First-principles data

AsIn2Pt8 (P4/mmm, no. 123) by r2SCAN -> B_0 213 GPa
AgBr5ISr (P1, no. 1) by PET-OMAD-S (machine-learned potential) -> B_0 11 GPa
MgTi6S12 (C2/m) by r2SCAN -> B_0 47 GPa
ordered Ta7W0.5Mo0.5 (P4/mmm, no. 123) by r2SCAN -> B_0 213 GPa
FeMnSi2 (P21, no. 4) by r2SCAN -> B_0 193 GPa
CCa2Mn2Si2 (I4/mmm, no. 139) by r²SCAN+rVV10 -> B_0 72 GPa
CuIrSrZn (R3m, no. 160) by r2SCAN -> B_0 73 GPa
Na4Ge2Se5 (P-1) by r²SCAN+rVV10 -> B_0 27 GPa
S3Sc2 (C2/m, no. 12) by r2SCAN -> B_0 61 GPa
TlSe-type InSe2Tl by r²SCAN+rVV10 -> B_0 32 GPa
Ca3Al2Si3O12 (Ia-3d) by BEEF-vdW -> B_0 151 GPa; vs experimental value: bulk modulus 169.1 GPa (grossular)
BrN3Pb (P21/m, no. 11) by PBEsol -> B_0 45 GPa
GeNbNi (P63mc, no. 186) by PET-OMat-S (machine-learned potential) -> B_0 167 GPa
MgS3Y2 (P-3m1, no. 164) by r2SCAN -> B_0 88 GPa
ScPtF6 (P-1) by PBEsol -> B_0 17 GPa
Al9CsIr2 (P4/mbm, no. 127) by r2SCAN -> B_0 49 GPa